DFT results

r2SCAN+rVV10 predicts that Cs3CeCu2Br9 (P-3m1) has a m(Ce) of 0.83 Bohr magnetons and a m(Cu) of 0.25 Bohr magnetons. DFT-r2SCAN predicts that AgAs₄Bi₆O₂₀ (P-1) has a main component V_zz of the EFG tensor at Ag of 4.90 ×10²¹ V/m² and an electric field gradient asymmetry η at the silver nucleus of 0.65. r2SCAN+U gives Sm3Fe5O12 (Ia-3d) an electron effective mass of 1.10 m_e. DFT-r2SCAN gives FO₄PaV (C2/m) a main component V_zz of the EFG tensor at V of -6.15 ×10²¹ V/m², an electric field gradient asymmetry η at the vanadium nucleus of 0.51, an abs(C_Q) for V of 7.73 MHz, a highest nuclear quadrupole resonance frequency of vanadium of 1.61 MHz, a main component V_zz of the EFG tensor at F of 4.15 ×10²¹ V/m² and an electric field gradient asymmetry η at the fluorine nucleus of 0.18.